Computed values

We ran r2SCAN on HfCu6Zn6 (Immm) and found that its reflectance at a wavelength of 450 nm is 53 %, its reflectance at a wavelength of 550 nm is 69 %, its reflectance at a wavelength of 633 nm is 73 % and its reflectance at a wavelength of 650 nm is 73 %.
We ran r²SCAN+rVV10 on Th2CCl3 (C2/m) and found that its E_hull is 14 meV/atom, its cohesive energy is 5.94 eV atom⁻¹, its density is 6.31 g/cc and its formation enthalpy with spin-orbit coupling is -1.873 eV atom⁻¹.